Computed values

Calculations on Zr3Mn2Cu (P4/mmm) with r²SCAN yield an average partial charge on zirconium by Bader partitioning of 0.98 e, an average partial charge on manganese by Bader partitioning of -0.84 e and an average partial charge on copper by Bader partitioning of -1.25 e.